Q: What does r²SCAN give for Ag₂HgGeS₂Te₂ (Ama2)?
A: The cell volume V is 881.5 Å³ and the number of atoms in the cell is 32.

Task: estimate the r2SCAN+rVV10 result for NbI₂Cl₃ (P2₁).
Answer: unit cell volume 411.7 Å³, number of atoms in the cell 12 and volume per atom 34.31 Å³

Task: estimate the r2SCAN+U result for Rb₂SrV₃F₁₂ (C2/m).
Answer: cell volume 581.4 Å³ and number of formula units Z 2

Q: What does r²SCAN give for NbCo3NiAg (R3m)?
A: The unit cell volume (hexagonal axes) is 229.5 Å³ and the number of atoms in the cell is 18.

Q: What does r2SCAN+rVV10 give for Nb₄Mo₃Ni₂ (P3̄m1)?
A: The cell volume is 139.9 Å³ and the number of formula units Z is 1.

Q: What does GGA-PBEsol give for CaMg₆Y (P6̄m2)?
A: The volume of the conventional unit cell is 202.4 Å³ and the number of formula units Z is 1.

Task: estimate the GGA-PBEsol result for GdNi₂Al₅ (C2/m).
Answer: unit cell volume (16 atoms) 257.9 Å³ and volume per atom 16.12 Å³

Q: What does GGA-PBEsol give for TaIr₂ (I4₁/amd)?
A: The conventional cell volume is 360.8 Å³ and the number of atoms in the cell is 24.

Q: What does PET-OMat-S (machine-learned potential) give for B2 AgLi?
A: The unit-cell volume (2 atoms) is 32.20 Å³.

Q: What does r2SCAN+rVV10 give for Ti6CoCu (I4/mmm)?
A: The unit-cell volume (Z = 2) is 241.8 Å³.

Q: What does PET-OMat-S (machine-learned potential) give for Sc₂ZrTaNi₈Ga₄ (Imm2)?
A: The volume of the unit cell is 459.3 Å³ and the number of atoms in the cell is 32.

Q: What does HSE give for Mg₅ZnSe₂Te₄ (P3m1)?
A: The conventional cell volume (12 atoms) is 364.7 Å³.

Q: What does r2SCAN+U give for CsFeO2 (P42/ncm)?
A: The volume of the conventional unit cell is 963.4 Å³ and the number of atoms in the cell is 48.

Task: estimate the r²SCAN result for KTiS₂ (R3̄m).
Answer: volume of the conventional unit cell (hexagonal axes) 251.6 Å³, number of atoms in the cell 12 and volume per atom 20.97 Å³

Task: estimate the HSEsol result for Cd₃In (Pm3̄m).
Answer: volume of the unit cell 87.89 Å³ and number of atoms in the cell 4

Q: What does r²SCAN give for La₄MgIn (C2/m)?
A: The conventional cell volume is 394.2 Å³ and the number of atoms in the cell is 12.